Calculated properties

Task: estimate the r2SCAN+SOC result for Hf2PtH2 (I4/mmm).
Answer: volume of the conventional unit cell 125.1 Å³, number of formula units Z 2 and volume per atom 12.51 Å³